{"formula": "sodium zinc arsenate (NaZnAsO₄)", "sg": "I4̄, #82", "xc": "HSEsol", "unit cell volume [Å³]": 201.5, "number of formula units Z": 2}
{"formula": "hexagonal close-packed osmium", "xc": "r2SCAN", "unit cell volume (2 atoms) [Å³]": 28.03, "volume per atom [Å³]": 14.01}